Simulation summary

According to DFT (r2SCAN), F3 S1 Sr3 (R3̄, no. 148) has an average Bader charge of Sr of 1.55 e, an average Bader charge of S of -1.53 e and an average Bader charge of F of -0.89 e. According to DFT (r2SCAN), Ni1 P2 Ru3 (Pmc2₁, no. 26) has an occupation n_3d per Ni atom of 8.8, an occupied Ni 3d band centre relative to EF of -1.90 eV, an occupation n_4d per Ru atom of 7.3, an occupied Ru 4d band centre relative to EF of -3.03 eV, an occupation n_3p per P atom of 3.4 and an occupied P 3p band centre relative to EF of -5.74 eV.